Calculated properties

LaIr2As2 (space group P4/nmm) by r²SCAN -> average La vibrational frequency ωav 112 1/cm, average Ir vibrational frequency ωav 111 1/cm, average As vibrational frequency ωav 195 1/cm
NiFeO(PO4) (space group Pnma) by r²SCAN+U -> average Ni vibrational frequency ωav 218 1/cm, average Fe vibrational frequency ωav 255 1/cm, average P vibrational frequency ωav 648 1/cm, average O vibrational frequency ωav 505 1/cm